We ran r2SCAN on Rb<sub>2</sub>OsO<sub>4</sub> (space group P6<sub>3</sub>/mcm) and found that its maximum atomic magnetic moment μ<sub>max</sub> is 0.58 Bohr magnetons, its volume magnetization μ<sub>0M</sub> is 0.00 T and its magnetic energy difference ΔE = E<sub>other</sub> − E<sub>FM</sub> (lowest-energy other order) is -129 meV per magnetic atom. As measured, FeO(OH) (goethite, Pnma) has an ordered moment of 3.8 μB (for Fe) and a saturation magnetisation of 0.0025 T (weak moment from uncompensated spins at vacancies). When γ-iron oxyhydroxide (space group Cmc2<sub>1</sub>) is calculated with r2SCAN+rVV10, the maximum atomic magnetic moment μ<sub>max</sub> is 3.81 Bohr magnetons, the volume magnetization μ<sub>0M</sub> is 0.00 T and the magnetic energy difference ΔE = E<sub>other</sub> − E<sub>FM</sub> (lowest-energy other order) is -178 meV per magnetic atom. We ran r2SCAN on GdIr2Si2 (space group P4/nmm) and found that its maximum atomic magnetic moment μ<sub>max</sub> is 7.09 Bohr magnetons, its volume magnetization μ<sub>0M</sub> is 0.00 T, its absolute spin polarisation at the Fermi level is 0.0 % and its magnetic energy difference ΔE = E<sub>other</sub> − E<sub>FM</sub> (lowest-energy other order) is -7 meV per magnetic atom. When UMn<sub>3</sub>B<sub>2</sub> (space group P6/mmm) is calculated with r2SCAN, the maximum atomic magnetic moment μ<sub>max</sub> is 2.26 Bohr magnetons, the volume magnetization μ<sub>0M</sub> is 0.62 T and the absolute spin polarisation at the Fermi level is 49 %. When Ce<sub>3</sub>InP (space group Pm-3m) is calculated with PBE, the maximum atomic magnetic moment μ<sub>max</sub> is 0.72 Bohr magnetons, the volume magnetization μ<sub>0M</sub> is 0.19 T, the absolute spin polarisation at the Fermi level is 55 % and the magnetic energy difference ΔE = E<sub>other</sub> − E<sub>FM</sub> (lowest-energy other order) is 22 meV per magnetic atom. When MnTiF<sub>5</sub> (space group C2/c) is calculated with r2SCAN+U, the maximum atomic magnetic moment μ<sub>max</sub> is 4.18 Bohr magnetons, the volume magnetization μ<sub>0M</sub> is 0.00 T and the magnetic energy difference ΔE = E<sub>other</sub> − E<sub>FM</sub> (lowest-energy other order) is -7 meV per magnetic atom. Measurements on Co4CeB (P6/mmm) find a saturation moment per atom of 0.183 μB (Co4CeB type). We ran r2SCAN on Co4CeB (space group P6/mmm) and found that its maximum atomic magnetic moment μ<sub>max</sub> is 1.90 Bohr magnetons, its volume magnetization μ<sub>0M</sub> is 0.51 T and its absolute spin polarisation at the Fermi level is 58 %. We ran r2SCAN+U on CsVF3 (space group Pm-3m) and found that its maximum atomic magnetic moment μ<sub>max</sub> is 2.32 Bohr magnetons, its volume magnetization μ<sub>0M</sub> is 0.00 T and its magnetic energy difference ΔE = E<sub>other</sub> − E<sub>FM</sub> (lowest-energy other order) is -25.9 meV per magnetic atom.